Computed values

Q: What does PBEsol give for Sc2InAlN4 [P4/mmm]?
A: The unit cell volume is 87.91 Å³ and the number of formula units Z is 1.

Task: estimate the PET-MAD-S 1.6 (machine-learned potential) result for hexagonal tripotassium phosphide [P6₃/mmc, #194].
Answer: cell volume (8 atoms) 281.7 Å³ and volume per atom 35.21 Å³

Task: estimate the r²SCAN+D3(BJ) result for Cu2HgSiSe4 [I-42m].
Answer: unit-cell volume 356.5 Å³, number of formula units Z 2 and volume per atom 22.28 Å³

Task: estimate the r²SCAN result for tetragonal CoBe₁₂ [I4/mmm, #139].
Answer: volume of the conventional unit cell 208.0 Å³, number of formula units Z 2 and volume per atom 8.000 Å³

Task: estimate the r²SCAN result for orthorhombic Pd₃Ge [Pbam, #55].
Answer: cell volume V (Z = 12) 745.0 Å³ and volume per atom 15.52 Å³

Q: What does r²SCAN give for monoclinic Ca₂MgCo₂ [C2/m, #12] (remark: doubtful: it relaxed to a cell whose proportions differ from the given one's by over 8%)?
A: The volume of the conventional unit cell (Z = 2) is 217.8 Å³.

Q: What does r²SCAN give for trigonal LaSc₂ [P3̄m1, #164]?
A: The cell volume V is 171.8 Å³ and the number of formula units Z is 2.

Task: estimate the SevenNet-0 (machine-learned potential) result for PbTiSe3 [P4mm].
Answer: unit cell volume 142.0 Å³, number of formula units Z 1 and volume per atom 28.41 Å³

Q: What does r²SCAN+SOC give for hexagonal SrAg₄Zn [P6̄m2, #187]?
A: The volume of the conventional unit cell (Z = 1) is 126.4 Å³.

Q: What does PBE give for defect chalcopyrite cadmium gallium sulfide?
A: The unit cell volume (14 atoms) is 332.0 Å³.

Task: estimate the r²SCAN result for La3Y5Bi4As2Te2 [Cm].
Answer: cell volume (32 atoms) 997.3 Å³

Task: estimate the PBEsol result for calcite lutetium orthoborate.
Answer: unit-cell volume (hexagonal axes) 337.2 Å³, number of formula units Z 6 and volume per atom 11.24 Å³

Task: estimate the SevenNet-0 (machine-learned potential) result for orthorhombic MnRhNiAl [Pmmm, #47] (remark: doubtful: it relaxed to a cell whose proportions differ from the given one's by over 8%).
Answer: unit cell volume (Z = 1) 53.10 Å³

Q: What does r²SCAN give for cubic RuRh₇ [Fm3̄m, #225]?
A: The unit cell volume (Z = 4) is 437.9 Å³.

Task: estimate the r²SCAN result for hexagonal LaNbSi₃ [P6₃/mmc, #194].
Answer: unit cell volume (Z = 2) 195.6 Å³

Task: estimate the r²SCAN+rVV10 result for hexagonal ZrW₁₇Se₃₆ [P6̄m2, #187].
Answer: unit cell volume 1125 Å³, number of atoms in the cell 54 and volume per atom 20.83 Å³